Calculated properties

Compound, Symmetry, Functional, Result
Y3MgFe, No. 12, r2SCAN, unit cell volume (Z = 4) 545.6 Å³
NaBaInSb2, No. 119, r2SCAN+rVV10, unit-cell volume 316.4 Å³; number of atoms in the cell 10
ordered BeHg2Se2.5Te0.5, No. 156, r2SCAN, unit cell volume (12 atoms) 313.3 Å³; volume per atom 26.11 Å³
ZnCdHgSe2Te, No. 8, r2SCAN+rVV10, unit-cell volume 678.7 Å³; number of formula units Z 4